| formula | space group | case | method | remark | result |
|---|---|---|---|---|---|
| F<sub>2</sub>Pb(331) surface | Fm-3m | - | r²SCAN+rVV10 | - | specific surface energy 0.39 J m-2 |
| orthorhombic AgInS<sub>2</sub> | - | S-on-In antisite defect | r²SCAN with HSE06 band edges | further charges may be stable | charge-state transition level (+/0) referenced to the VBM 0.51 eV; charge-state transition level (+/0) under the CBM 1.10 eV; charge-state transition level (0/−) referenced to the VBM 0.97 eV; charge-state transition level (0/−) under the CBM 0.64 eV |
| Ba2HfNbTe6 | P4/mmm | - | r²SCAN | - | E<sub>f</sub> -1.06 eV/atom |
| LiO<sub>3</sub>Ta | Pnma | XPS Ta 4f signal, reference: tantalum, in space group 229 | r²SCAN | - | VBM-referenced binding energy (BE) 23.96 eV; core-level shift (CLS) 2.36 eV; core-level binding energy shift due to initial-state effects 0.51 eV; screening contribution to ΔE<sub>B</sub> 1.85 eV |